Computed values

- intermetallic MgTiZn (space group P4/nmm), with the lattice vectors of MgHfZn: PBEsol product of resistivity and electron mean free path along the c direction 31.08 10⁻¹⁶ Ω m²
- cesium aluminum chloride Cs2AlCl5 (space group P4/mmm, #123): r2SCAN atomic volume 33.6 Å³/atom
- Ba$_2$Cu$_3$O$_5$ (barium copper oxide) (space group Cmmm): r2SCAN magnetic moment per atom 0.00 μB per atom
- Ba2MgAu4Sb3 (space group P-4m2): r2SCAN+rVV10 Fermi-level DOS projected onto Ba 5d orbitals (per eV per Ba atom) 0.45, Fermi-level DOS projected onto Au 5d orbitals (per eV per Au atom) 0.078, Fermi-level DOS projected onto Sb 5s orbitals (per eV per Sb atom) 0.016, Fermi-level DOS projected onto Sb 5p orbitals (per eV per Sb atom) 0.32